DFT results

Formula; Symmetry; Case; Method; Remark; Heat of solution at saturation [eV]; Change of volume [Å³ per solute atom]; Solute moment [μB]
tetragonal CaCo2Ge2; #139; Ni as a dilute alloying solute; r2SCAN; it replaces Co; 0.08; 1.2; 0.1